With r2SCAN+rVV10, we obtain for ZnCl2 (P42/nmc) (at 300 K) a lattice thermal conductivity (a) of 4.0 W/(m K), a lattice thermal conductivity (b) of 4.0 W/(m K) and a lattice thermal conductivity (c) of 0.49 W/(m K).